Simulation summary

Zr3BS2 in C2/m was studied in r²SCAN, where its real part of the dielectric function at 633 nm equals 4.4 and its optical dielectric constant (imaginary part, 633 nm) equals 12.

A N_O-Ge_Al pair in sapphire (aluminum oxide) was studied in r²SCAN (remark: Ge_Al–N_O(+4) may not be converged), where its binding energy (energy cost of separating the pair) for Ge_Al⁺ + N_O³⁺ -> (Ge_Al-N_O)⁴⁺ equals -1.12 eV.

Ag5Sn in R32 (+2.4% biaxial strain in the (10-10) plane) was studied in GGA-PBEsol, where its lowest ω_opt(Γ) (< 0 if imaginary) equals 53.76 cm-1.

hexagonal NaNi₂InTe₂ in P6₃/mmc was studied in r²SCAN, where its V/N equals 21.6 A^3/atom.

Within r²SCAN, tetragonal Pd₄Cu₄Zn in I4/mmm is found to have a number of electrons in occupied 4d states per Pd atom of 9.5, an EF-referenced center of mass of the occupied Pd 4d partial DOS of -2.71 eV, a number of electrons in occupied 3d states per Cu atom of 9.8, an EF-referenced center of mass of the occupied Cu 3d partial DOS of -2.41 eV, a number of electrons in occupied 3d states per Zn atom of 10 and an EF-referenced center of mass of the occupied Zn 3d partial DOS of -7.23 eV.

BaSrHgSi in F-43m was studied in RPA@r²SCAN, where its ΔHf equals -0.46 eV/atom.

Within r²SCAN with HSE06 band edges, the Va_S defect in monoclinic Ag₂Ga₂SeS₃ in C2 (site 4c at 0.25 0.23 0.29) is found to have a (2+/0) thermodynamic transition level above the valence band edge of 0.62 eV, a (2+/0) thermodynamic transition level below the conduction band edge of 1.41 eV, a (0/-) thermodynamic transition level above the valence band edge of 1.64 eV and a (0/-) thermodynamic transition level below the conduction band edge of 0.39 eV.

a film of amorphous aluminum nitride on silicon was studied in dielectric-dependent PBE0 (remark: a learned potential made the glass; this method failed its lab check), where its calculated insulator band gap equals 3.638 eV.

Within HSE, the Ge 3d5/2 core level of cubic Mg₃Ge₆Sb₈ in P4₃32 is found to have a binding energy relative to the valence band maximum of 28.58 eV.

BaAlSi in P63/mmc was studied in r²SCAN, where its avg. Im ε_inter for λ from 800 to 2500 nm equals 7.1.

the scandium arsenide/AlGaAs₂(110) metal-semiconductor junction was studied in r²SCAN with HSE06 band edges (remark: this method failed a lab check: a barrier's change between two contacts on one III–V crystal; this method failed a lab check: a barrier's change between two nitrides or other such compounds on Si or Ge), where its Schottky barrier Φn equals 1.14 eV and its Schottky barrier Φp equals 0.60 eV.

Within PBE0, monoclinic InGa₃P₄ in Pm is found to have a calculated lowest direct bandgap of 2.508 eV.

PdPtSi in P4/nmm was studied in DFT-LDA, where its electronic DOS in a window of about ±0.2 eV centered on the Fermi energy equals 0.288 states/eV per atom.

monoclinic Cu₂ZnSiSe₂S₂ in C2 (temperature: 300, mass of: S, mass: 79.0) was studied in Boltzmann equation in r²SCAN, with S's mass set to 79, where its r2SCAN Boltzmann-transport lattice thermal conductivity κ_lat at 300 K, averaged over x, y and z, with the mass of one element artificially changed equals 5.47 W/mK, its lattice thermal conductivity along the most conductive direction at 300 K (BTE, r2SCAN, atomic mass of one element changed) equals 5.62 W/mK, its r2SCAN BTE phonon thermal conductivity κph in the direction of poorest heat conduction at 300 K, with one element assigned a different mass equals 5.29 W/mK, its ratio of κph along the most conductive direction to that along the least conductive at 300 K with one element assigned a different mass (Boltzmann transport, r²SCAN meta-GGA) equals 1.06, its isotopically pure average lattice thermal conductivity at 300 K (r2SCAN, BTE, one element's mass changed) equals 5.52 W/mK and its mean fractional linewidth ⟨Γ/ω⟩ at T = 300 K from the phonon BTE (r2SCAN, one element assigned a different mass) equals 2.15 %.

Within HSE06 with spin–orbit coupling, holes in triclinic VSbO₂F₆ in P1̄ (remark: The holes are so heavy that they may hop rather than move in bands, which the calculation assumes) is found to have a 900 K Seebeck coefficient when doped to 1e+18 carriers per cubic centimeter of 788 μV/K, a 900 K Seebeck coefficient when doped to 1e+19 carriers per cubic centimeter of 589 μV/K, a 900 K Seebeck coefficient when doped to 1e+20 carriers per cubic centimeter of 390 μV/K and a 900 K Seebeck coefficient when doped to 1e+21 carriers per cubic centimeter of 185 μV/K.

Within r²SCAN, Sr6YRh(BO3)6 in R-3 (at 600 K) is found to have a phonon thermal conductivity of 1.3 W/mK, a lattice thermal conductivity without isotope scattering of 1.3 W/mK, a κL at 100 nm grain size of 1.2 W/mK, a lattice heat diffusivity of 0.45 mm²/s, a CV of 2.91 MJ/(m³ K) and a heat-capacity-weighted anharmonic phonon linewidth as a percentage of frequency of 5.3.

Within GGA-PBEsol, orthorhombic Ni₅PdSi₃ in Amm2 is found to have a ΔHf of -0.59 eV/atom.

cubic K₂ZrTaO₆ in Fm3̄m was studied in DFT-LDA, where its V/N equals 13.2 A^3/atom.

tetragonal VCoRh₂ in P4/mmm was studied in r²SCAN, where its interband contribution to ε2 at 0.5 eV equals 52, its interband contribution to ε2 at 0.75 eV equals 54, its interband contribution to ε2 at 1 eV equals 46, its interband contribution to ε2 at 1.25 eV equals 51, its interband contribution to ε2 at 1.5 eV equals 57 and its interband contribution to ε2 at 2 eV equals 48.

The (102̄) facet of double perovskite La₂NiPtO₆ was studied in r²SCAN, where its specific surface energy equals 1.47 J m⁻².

rhombohedral Ba₃Mn₂O₈ (barium manganate(V)) in R3̄m was studied in r²SCAN, where its K0 equals 79 GPa.

tetragonal CsNaPdH₂ in I4mm was studied in M11-L (remark: doubtful: the gap is so narrow that the bands may be inverted), where its direction-averaged hole mass mh (harmonic mean) equals 1.194 mₑ.

Within r²SCAN, tetragonal NiRh₄CuAl₂ in P4/mmm is found to have a total magnetic moment per atom of 0.30 μ_B/atom.

Within r²SCAN, orthorhombic CrAu₃ in Pmmn is found to have an average net Bader charge per Cr atom of 1.04 e and an average net Bader charge per Au atom of -0.35 e.

Within r²SCAN+rVV10, amorphous HfO₂–Al₂O₃ (91.3 mol% HfO₂, 8.7 mol% Al₂O₃) (remark: a learned potential made the glass) is found to have an electronic contribution to the dielectric constant of 4.23 and an εs of 18.0.

Cs2NpV3F12 in R-3m was studied in HSE, where its largest unsigned sphere-projected magnetic moment among neptunium sites equals 3.51 μB and its largest unsigned sphere-projected magnetic moment among vanadium sites equals 2.02 μB.

rhombohedral Ba₃La₄S₉ in R3 was studied in r²SCAN (remark: without LO-TO splitting), where its top zone-centre optical mode equals 335 cm-1.

orthorhombic Na₂CuPdF₈ in Cmmm was studied in r²SCAN shifted to the HSE06 gap, where its long-wavelength index of refraction equals 1.60, its high-frequency dielectric constant equals 2.56, its index of refraction n for 589 nm light equals 1.64, its double refraction at long wavelengths equals 0.175, its optical birefringence at 589 nm equals 0.217 and its Abbe number (νd) equals 21.

Within r²SCAN+rVV10, LaBr2 in P-3m1 is found to have a K0 of 21 GPa.

Within r²SCAN+rVV10, triclinic C₁₆H₂₀CoMo₆N₆O₂₂ in P1̄ is found to have an E_above_hull of 151 meV per atom, an energy of cohesion of 5.14 eV/atom and a ρ of 2.94 g/cc.

Within r²SCAN+rVV10, the (001) facet of tetragonal Sr₄CaTe₅ in I4/mmm (top layer SrTe, then SrTe and CaTe, from the bulk band edges) is found to have a surface electron affinity (EA) of 2.64 eV.

monoclinic BaYAgTe₃ in P2₁/m was studied in r²SCAN+rVV10, where its stiffness matrix element C44 equals 20.6 GPa, its stiffness matrix element C55 equals 15.3 GPa, its stiffness matrix element C66 equals 34.5 GPa, its stiffness matrix element C15 equals -4.2 GPa, its stiffness matrix element C25 equals -1.3 GPa and its stiffness matrix element C35 equals 1.1 GPa.